## tetragonal MgRhSn [P4/nmm]
r2SCAN meta-GGA results
worst-axis ρ$_{0λ}$: 15.1 ×10⁻¹⁶ Ω m²

## monoclinic Co$_3$Ni$_2$Pt$_2$ [C2/m]
r2SCAN meta-GGA results
worst-axis ρ$_{0λ}$: 10.3 ×10⁻¹⁶ Ω m²
spin polarization P of the electric current: 48 %

## HfPd2Ga2 [Pmmn]
r2SCAN meta-GGA results
worst-axis ρ$_{0λ}$: 39.4 ×10⁻¹⁶ Ω m²

## monoclinic Ca$_2$PdAs [P2$_1$/m]
r2SCAN meta-GGA results
worst-axis ρ$_{0λ}$: 79.5 ×10⁻¹⁶ Ω m²